Simulation summary

PBEsol predicts that orthorhombic Sn4Se2STe (space group Cmmm, orthorhombic) has a unit cell volume of 426.7 Å³, a number of formula units Z of 2 and a volume per atom of 26.67 Å³.

HSE06 gives orthorhombic SrAgCuGe2 (space group F222, orthorhombic) a unit cell volume (20 atoms) of 405.9 Å³ and a volume per atom of 20.29 Å³.

PBEsol predicts that CsCl-type PdMg (space group Pm-3m, cubic) has a unit cell volume of 31.05 Å³, a number of atoms in the cell of 2 and a volume per atom of 15.52 Å³.

r2SCAN predicts that Zr6AsS4 (space group C2/m) has a unit cell volume (Z = 2) of 424.8 Å³.

r2SCAN predicts that tetragonal CoBe4 (space group I4/m, tetragonal) has a unit cell volume (10 atoms) of 81.30 Å³ and a volume per atom of 8.130 Å³.

r2SCAN predicts that tetragonal La2AgZn3Ga4 (space group P-4m2, tetragonal) has a unit cell volume (Z = 1) of 199.1 Å³.

PBEsol gives orthorhombic ScMnNi2P2 (space group Pmn21, orthorhombic) a unit cell volume of 149.0 Å³ and a number of atoms in the cell of 12.

PBEsol gives cubic BaNbO3 a unit cell volume of 67.65 Å³ and a number of formula units Z of 1.

r²SCAN+rVV10 predicts that tetragonal TlGeTe2 (space group I4/mcm, tetragonal) has a unit cell volume of 493.0 Å³ and a number of atoms in the cell of 16.

PBE predicts that hexagonal HfZrTiN3 (space group P-6m2, hexagonal) has a unit cell volume (Z = 2) of 134.1 Å³.

PET-OMat-S (machine-learned potential) predicts that cubic NaAc2FeSe6 (space group Fm-3m, cubic) has a unit cell volume (Z = 4) of 999.4 Å³ and a volume per atom of 24.98 Å³.

PBEsol predicts that Y4Co3Cu (space group Pmm2) has a unit cell volume (Z = 1) of 157.8 Å³ and a volume per atom of 19.73 Å³.

N12-SX gives tetragonal CaMg2NP (space group P4/mmm, tetragonal) a unit cell volume of 80.91 Å³ and a number of formula units Z of 1.

SevenNet-l3i5 (machine-learned potential) predicts that hexagonal HfMoN2 (space group P-6m2, hexagonal) has a unit cell volume (Z = 1) of 44.62 Å³.

PBEsol gives CsGeI2Br (space group Pmmm) a unit cell volume (5 atoms) of 187.2 Å³ and a volume per atom of 37.44 Å³.

vdW-DF2 predicts that orthorhombic YRh2AlGa (space group Fmm2, orthorhombic) has a unit cell volume of 382.9 Å³ and a number of atoms in the cell of 20.

r2SCAN gives monoclinic Sn2ZrSiGe4 (space group Pm, monoclinic) a unit cell volume of 217.6 Å³, a number of formula units Z of 1 and a volume per atom of 27.21 Å³.

PBEsol predicts that trigonal Ru2NiSi2 (space group P3m1, trigonal) has a unit cell volume (Z = 2) of 141.8 Å³.

MACE-MPA-0 (machine-learned potential) predicts that cubic Ni2AgSn (space group F-43m, cubic) has a unit cell volume (16 atoms) of 240.9 Å³ and a volume per atom of 15.06 Å³.

PET-OMAD-S (machine-learned potential) gives rhombohedral Sn2CGe (space group R3m, rhombohedral) a unit cell volume (hexagonal axes) of 259.4 Å³ and a number of formula units Z of 3.

vdW-DF-cx predicts that K2PtF6 (space group P-3m1) has a unit cell volume of 134.9 Å³ and a number of formula units Z of 1.

r²SCAN+rVV10 predicts that alpha-Tl2TeO3 (space group Pban) has a unit cell volume (Z = 8) of 937.9 Å³.

r2SCAN gives Y2CrNiSi4 (space group Pmmn) a unit cell volume of 270.2 Å³ and a number of atoms in the cell of 16.

r²SCAN+rVV10 gives KBeSb (space group P4/nmm) a unit cell volume (6 atoms) of 151.7 Å³ and a volume per atom of 25.28 Å³.

r²SCANh predicts that orthorhombic Ba2PO3N (space group Pnma, orthorhombic) has a unit cell volume of 446.9 Å³ and a number of atoms in the cell of 28.

MACE-MPA-0 (machine-learned potential) predicts that hexagonal Mo4AuGeC2 (space group P-6m2, hexagonal) has a unit cell volume of 106.4 Å³ and a number of atoms in the cell of 8.

PBE gives hexagonal VTaSi2 (space group P-6m2, hexagonal) a unit cell volume (Z = 1) of 79.63 Å³.

PET-OMAD-S (machine-learned potential) predicts that orthorhombic AgTiSnS4 (space group Imma, orthorhombic) has a unit cell volume (Z = 4) of 577.5 Å³.

PBEsol predicts that trigonal CaCu2AsP (space group P3m1, trigonal) has a unit cell volume of 88.54 Å³, a number of formula units Z of 1 and a volume per atom of 17.71 Å³.

r2SCAN gives rhombohedral ThCoH6 (space group R-3m, rhombohedral) a unit cell volume (hexagonal axes) of 201.4 Å³, a number of atoms in the cell of 24 and a volume per atom of 8.390 Å³.

HSE06 gives Y2CuTe (space group R3m) a unit cell volume (hexagonal axes, Z = 3) of 322.1 Å³ and a volume per atom of 26.85 Å³.

PBE gives rock-salt zirconium(III) nitride (space group Fm-3m, cubic) a unit cell volume (8 atoms) of 97.10 Å³.